Computed values

crystal	symmetry	system	theory	remark	result	measured
monoclinic Li₃PaPu₂S₆	C2/m, no. 12	-	r²SCAN	-	3p-projected electron count per S site in the occupied bands 4.7; S 3p-band center vs. E_F (occupied states) -4.04 eV	-
fresnoite-type Tl₂V₃O₈	-	-	r2SCAN+U	-	formation energy -2.1 eV per atom	-
monoclinic copper difluoride	-	-	r²SCAN	-	formation energy -1.8 eV per atom	formation enthalpy -126.9 kcal/mol, or -1.834 eV/atom (298 K)
WRuIr2	Cmcm	-	r²SCAN	-	reflectance at a wavelength of 450 nm 62 %; reflectance at a wavelength of 550 nm 60 %; reflectance at a wavelength of 633 nm 57 %; reflectance at a wavelength of 650 nm 57 %	-
monoclinic In₆AsP₂Sb₃	C2/m, no. 12	-	PBEsol+D3(BJ)	doubtful: it includes the strain energy of another functional's geometry	formation energy 0.0 eV per atom	-
monoclinic In₂SSeTe	Pm, no. 6	-	rev-vdW-DF2	-	atomic volume 29 Å^3/atom	-
orthorhombic BaCaGa₄O₈	Imm2, no. 44	-	r²SCAN	-	conduction-band Fröhlich electron–phonon coupling constant 2.29; electron polaron binding energy 115 meV; polaronic electron mass 0.58 m0; α_h 6.25; mean polar LO phonon energy 49 meV	-
skutterudite Ge₃Ir₂Se₃	-	-	HSE06	-	calculated smallest direct band-gap energy E_g,dir 1.40 eV	-
cubic CaRhAs	P2₁3, no. 198	-	r²SCAN	-	4d-projected electron count per Rh site in the occupied bands 8.6; Rh 4d-band center vs. E_F (occupied states) -2.46 eV; 4s-projected electron count per As site in the occupied bands 1.6; As 4s-band center vs. E_F (occupied states) -11.59 eV; 4p-projected electron count per As site in the occupied bands 3.9; As 4p-band center vs. E_F (occupied states) -3.71 eV	-
monoclinic FeNi₄Cu₂	C2/m, no. 12	-	HSE06	-	calculated VBM–CBM gap 0.0 eV	-
Na(C2H5O2N)(NO3)	Cc	holes	HSE06 + spin-orbit coupling	-	Seebeck coefficient at 300 K and a carrier concentration of 1e+18 cm⁻³ 683 uV/K; Seebeck coefficient at 300 K and a carrier concentration of 1e+19 cm⁻³ 485 uV/K; Seebeck coefficient at 300 K and a carrier concentration of 1e+20 cm⁻³ 287 uV/K; Seebeck coefficient at 300 K and a carrier concentration of 1e+21 cm⁻³ 92 uV/K	-
rhombohedral Ba₂AuP	R3m, no. 160	-	r²SCAN	doubtful	reciprocal of the direction-averaged inverse hole effective mass 4.564 m0	-
amorphous antimony-selenium (35 at.% Sb and 65 at.% Se)	-	-	r2SCAN+rVV10	-	mass density ρ_m 5.133 g/cm3; formation energy -0.145 eV per atom	-
ScSeS	C2/m	-	r2SCAN + spin-orbit coupling	The undoped crystal's own electrons and holes change the coefficient by 10 μV/K or more up to 10¹⁹ per cm³ at 600 K and up to 10²⁰ at 900 K, and the second set's often at heavier doping and lower temperature too. Those values hang on the gap, and on giving electrons and holes the same relaxation time. r2SCAN usually makes a gap too narrow. HSE06 gives these bands a gap of 0.89 eV	undoped thermopower at 300 K with ∇T along the direction of best electrical conduction -179 uV/K; undoped thermopower at 600 K with ∇T along the direction of best electrical conduction -26 uV/K; undoped thermopower at 900 K with ∇T along the direction of best electrical conduction 15 uV/K; zero-doping Seebeck coefficient at 300 K in the second most conductive principal direction 280 uV/K; zero-doping Seebeck coefficient at 600 K in the second most conductive principal direction 95 uV/K; zero-doping Seebeck coefficient at 900 K in the second most conductive principal direction 45 uV/K	-
V3NbAl2N2	P3m1	-3% biaxial strain in the (11-20) plane	r²SCAN	-	atomic volume 12 Å^3/atom	-
a-Si₄N₂O₅	-	point defect Cuᵢ, averaged over sites, Fermi level at top of valence band, copper in equilibrium with its fcc metal	r²SCAN	the same calculation in HSE06 failed its lab check in oxides; a learned potential made the glass	ΔE_f (charge state +2) 1.05 eV; ΔE_f (charge state +1) 0.35 eV; ΔE_f (charge state 0) 3.16 eV; ΔE_f (charge state -1) 5.34 eV	-
tetragonal Sn₂CuIn	P4/mmm, no. 123	cell parameters taken from Ag₂CuIn	r²SCAN	-	average nearest-neighbor distance 2.821 Å; mean distance between the tin site and the 12 closest atoms 2.883 Å	-
amorphous Hf69Sc31 oxynitride with 23% N	-	-	r2SCAN+rVV10	a learned potential made the glass; this method failed its lab check; its conductivities tend to be low	Allen–Feldman (AF) thermal conductivity at T = 300 K 0.836 W m-1 K-1; thermal diffusivity D at T = 300 K 0.333 mm²/s	-
triclinic AgRh₂F₁₂	P1̄, no. 2	-	r2SCAN+rVV10	-	worst-axis resistivity scaling figure of merit ρ_0 × λ 764 ×10⁻¹⁶ Ω m²; spin polarisation of the current -100 %	-
P2/c ScNbO₄(110)/P4̄m2 InGaAs₂(100) [zincblende (110)] junction, lattice match 2	-	-	r2SCAN+rVV10	-	work per unit area to separate the interface into two free surfaces 0.462 J/m^2; d_min (film–substrate) 2.24 Å; interface dipole potential step ΔV -0.465 eV	-
orthorhombic CaYAgTe₂Se	Cmcm, no. 63	-	r2SCAN+rVV10	-	highest phonon frequency ω_max 208 cm^-1; frequency of the uppermost LO branch as q → 0 208 cm^-1; ⟨ω_ph⟩ 111 cm^-1; first-moment Debye temperature 214 K; widest phononic band gap 0 cm^-1; zero-point energy 20.7 meV/atom	-
triclinic Cu₂Au₂Se₇	P1̄, no. 2	-	r2SCAN+rVV10	-	hull distance 143 meV/atom; cohesive energy 3.14 eV per atom; mass per unit volume 6.40 g/cm3; formation enthalpy with spin-orbit coupling 0.023 eV per atom	-
AlGaAs₂(001)/YAg interface	-	-	r²SCAN	-	interface energy E_int -0.99 J/m^2	-
cubic cadmium(II) sulfide	F4̄3m, no. 216	hole carriers	HSE06 + spin-orbit coupling	-	Seebeck coefficient at 300 K and a carrier concentration of 1e+18 cm⁻³ 577 uV/K; Seebeck coefficient at 300 K and a carrier concentration of 1e+19 cm⁻³ 380 uV/K; Seebeck coefficient at 300 K and a carrier concentration of 1e+20 cm⁻³ 200 uV/K; Seebeck coefficient at 300 K and a carrier concentration of 1e+21 cm⁻³ 67 uV/K	-